{"formula": "LiMg2RuH7", "sg": "P63/mmc", "case": "Ru on Mg's site", "xc": "hybrid DFT (HSE06)", "remark": "further charges may be stable", "ε(4−/3−) − Ev [eV]": 4.42, "Ec − ε(4−/3−) [eV]": 0.12}